1. (Zn, P) pair in the Ga30In6N36 host: VASP (PBE+U) level above the valence edge 0.6295 eV, log10 of the hole capture coefficient -8.42 cm³/s, DLTS peak temperature 325 K, radiative electron capture coefficient 0.830 10⁻¹³ cm³/s
2. hexagonal YHg2 (No. 191): GGA-PBEsol elastic Debye temperature 202.7 K
3. rhombohedral Cs4ZnGe3Cl12 (No. 160): r2SCAN+rVV10 net moment 0.0 μB per atom
4. orthorhombic ordered W0.25Mo0.75O3 (No. 38), two-dimensional crystal, 1 layer: r2SCAN+rVV10 cleavage energy 0.4 J/m²